With r2SCAN, we obtain for the neutral Cu vacancy (VCu) in SrCuAs in I41md (54-atom cell) an average outward displacement of the defect's nearest neighbors of 0.107 Å and a largest atomic shift in the host crystal of 0.129 Å. With r2SCAN+rVV10, we obtain for Bi2HfO4S in P4/mmm a conduction-band density of states effective mass of 0.21 m₀, a DOS effective mass m_d* for holes of 1.12 m₀, a minimum CB to CB+1 separation ΔE_min around the CBM of 2.14 eV, an electron effective mass in the lightest direction of 0.21 m₀, a m*_e along the heaviest axis of 0.24 m₀ and an absolute CBM offset between spin channels of 0.00 eV. With r2SCAN with HSE06 band edges, we obtain for a F substitutional on Se (FSe) in Cu2MgSiSeS3 in Cm a (+/-) defect level above the top of the valence band of 1.68 eV and a (+/-) defect level below the bottom of the conduction band of 1.01 eV. Calculations on RbPbYCl6 in P-31c with r2SCAN+rVV10 yield a formation enthalpy of -2.19 eV atom⁻¹. With r2SCAN, we obtain for the (100) surface of CrNiP in Pnma (ending in Cr over Ni) a Cr magnetic moment (topmost sites, within atomic spheres) of 3.23 Bohr magnetons. Calculations on YPt3Ga3 in R-3 with r2SCAN yield a CIELAB lightness L* of 77, an a* value of 2, a b* value of 2 and a C*_ab of 2. Calculations on Ni2Sn2Sb in P21/m with r2SCAN yield a 3d-projected local density of states at the Fermi level per eV per nickel atom of 0.40, a 5s-projected local density of states at the Fermi level per eV per tin atom of 0.083, a 5p-projected local density of states at the Fermi level per eV per tin atom of 0.22, a 5s-projected local density of states at the Fermi level per eV per antimony atom of 0.046 and a 5p-projected local density of states at the Fermi level per eV per antimony atom of 0.42. With r2SCAN, we obtain for MgRhGe in P4/nmm a real part ε_1 of the complex permittivity for 633 nm light of 1.7 and a dielectric loss factor ε″ at 633 nm wavelength of 17. With r2SCAN+U, we obtain for AgBiCoF6 in P-31c an average spin moment per Co atom including induced moments of 3 Bohr magnetons. With r2SCAN+rVV10, we obtain for R-3m As(0001) on Imma SiB3(110) a shortest nearest-neighbor distance across the interface of 2.07 Å and a dipole-induced potential shift at the interface of 0.16 eV. With r2SCAN, we obtain for PbScIn9Hf(BO3)12 in P3 a high-frequency dielectric constant ε_∞ (r2SCAN) of 3.50. With r2SCAN+U, we obtain for Sr2NdCu2NbO8 in I4/mcm a largest sphere-integrated spin magnetic moment (4f moments omitted) of 0.60 Bohr magnetons, an avg. spin splitting (VBM − 1 eV to VBM) of 0.002 eV, an average spin splitting in the lowest 1 eV of unoccupied states of 0.00 eV and a min E(other magnetic orders) − min E(altermagnetic orders) of 0.0 meV per magnetic atom. Calculations on C6H4CoN4O2 in P212121 with r2SCAN+rVV10 yield a computed E_g (direct) of 1.65 eV. Calculations on NbVGa in Imma with r2SCAN yield a mean Bader charge on niobium atoms of 0.52 e, a mean Bader charge on vanadium atoms of 0.33 e and a mean Bader charge on gallium atoms of -0.85 e. With r2SCAN, we obtain for VFeRuIr in Pmmm a Bader volume averaged over V sites of 8.9 Å^3, a Bader volume averaged over Fe sites of 10.2 Å^3, a Bader volume averaged over Ru sites of 15.6 Å^3 and a Bader volume averaged over Ir sites of 18.1 Å^3. With r2SCAN, we obtain for SrTb2S4 in Pnma (at 300 K) a lattice contribution to the thermal conductivity along a within one grain of size 100 nm of 0.87 W/mK, a lattice contribution to the thermal conductivity along b within one grain of size 100 nm of 2.5 W/mK and a lattice contribution to the thermal conductivity along c within one grain of size 100 nm of 1.2 W/mK. Calculations on Lu2GeO5 in C2/c (at 300 K) with r2SCAN yield a κ_ph ∥ a of 2.7 W/mK, a lattice contribution to the b-axis thermal conductivity of 2.6 W/mK and a lattice thermal conductivity along the c axis of 2.3 W/mK. With r2SCAN with spin–orbit coupling, we obtain for conduction electrons in MgGa2SiN4 in I-42m a Seebeck coefficient S at T = 600 K and doping concentration 1e+18 cm⁻³ of -420 uV/K, a Seebeck coefficient S at T = 600 K and doping concentration 1e+19 cm⁻³ of -228 uV/K and a Seebeck coefficient S at T = 600 K and doping concentration 1e+20 cm⁻³ of -79 uV/K. Calculations on Ag4TeS in C2/c with r2SCAN yield an absorption cross section per unit volume of a small sphere in water from 400 to 700 nm of 9.8 μm²/μm³ and an absorption cross section per unit volume of a small sphere in water from 700 to 1350 nm of 2.8 μm²/μm³. With r2SCAN, we obtain for La3Co7C2 in R-3m a 5d-projected local density of states at the Fermi level per eV per lanthanum atom of 0.29, a 4f-projected local density of states at the Fermi level per eV per lanthanum atom of 0.039, a 3d-projected local density of states at the Fermi level per eV per cobalt atom of 0.36 and a 2p-projected local density of states at the Fermi level per eV per carbon atom of 0.068. With r2SCAN+rVV10, we obtain for C13H18BF4NO2 in P21 an electron DOS mass m_de of 4.4 m₀, an electron effective density of states (Nc) at room temperature of 2.3e+20 cm^-3, a ΔE to next CB of 0.00 eV, an effective mass (holes) of 10 m₀, a m_dh* of 7.9 m₀ and an effective density of states in the valence band at room temperature of 5.6e+20 cm^-3. With r2SCAN, we obtain for the (11-26) surface plane of Rb3Au3Zn4 in P-3m1 a γ_surf of 0.44 J m⁻². With r2SCAN+U, we obtain for Tutton salt Tl2Ni(SO4)2·6H2O a mean phonon frequency ⟨ω⟩ for Tl atoms of 41 1/cm, a mean phonon frequency ⟨ω⟩ for Ni atoms of 213 1/cm, a mean phonon frequency ⟨ω⟩ for H atoms of 1709 1/cm, a mean phonon frequency ⟨ω⟩ for S atoms of 662 1/cm and a mean phonon frequency ⟨ω⟩ for O atoms of 452 1/cm. Calculations on amorphous Ti50Ta26Zr24 oxide with r2SCAN+rVV10 (remark: a learned potential made the glass) yield an amorphous limit of thermal conductivity (Cahill–Pohl) at room temperature of 1.0 W/mK, a glass-limit thermal conductivity from Cahill's formula for T ≫ Θ_D of 1.2 W/mK, a compressional wave velocity of 5.54 km/s and a transverse elastic wave velocity of 2.88 km/s. Calculations on Ca2Pd4GeSi in P-3m1 with r2SCAN yield an interband ε_2 at 0.5 eV of 40, an interband ε_2 at 0.75 eV of 18, an interband ε_2 at 1 eV of 9.0, an interband ε_2 at 1.25 eV of 12, an interband ε_2 at 1.5 eV of 7.8 and an interband ε_2 at 2 eV of 3.8. Calculations on ScOsGe in P-62m with r2SCAN yield a magnetic moment per atom of 0.00 Bohr magnetons per atom. With r2SCAN with HSE06 band edges, we obtain for a Cl substitutional on O (ClO) in Mg2Pt3O8 in C2/m (site 4i at 0.4 0 0.63, in equilibrium with the phases into which the crystal would decompose) (remark: further charges may be stable) an E_form at the VBM (q = +1) of 1.33 eV and an E_form at the VBM (q = 0) of 3.32 eV. With PET-OMat-S (machine-learned potential), we obtain for Ta5W4Co in P4/mmm a K_0 of 229 GPa. Calculations on AgHg2AlTe4 in I-42m (temperature: 300, bands: hse06, carriers: holes, doping: 19) with AMSET without the carriers' screening of phonons (r2SCAN's bands fitted to HSE06's, with spin-orbit coupling) yield a μ_p at room temperature from AMSET of 37 cm²/Vs, an AMSET hole mobility along the second-best axis at room temperature of 34 cm²/Vs, a polar optical phonon (POP) fraction of intrinsic hole scattering at room temperature of 96 %, an intrinsic hole–polar-phonon scattering rate at room temperature of 84.9 per ps, an AMSET carrier mobility at a p-type doping level of 10¹⁹ cm⁻³ and T = 300 K of 33 cm²/Vs and a σ (p = 10¹⁹ cm⁻³, 300 K, AMSET) of 52 S/cm. Calculations on C19H15N3 in P-1 with r2SCAN+rVV10 shifted to the HSE06 gap yield a n(589 nm, E nearly ⊥ ac) of 1.71, a refractive index at 589 nm for light polarized at 39° to a of 1.88 and a refractive index at 589 nm at 31° to the c axis of 2.11. With HSE06, we obtain for Ca2Zn2As3 in C2/m a computed electronic band gap of 0.81 eV. Calculations on Ba2BiTaS6 in C2/m with r2SCAN+rVV10 yield an electron effective mass at 13° from the normal to the bc plane of 0.12 m₀, an electron effective mass along [010] of 0.41 m₀ and an electron effective mass m_e* at 13° from c of 0.58 m₀.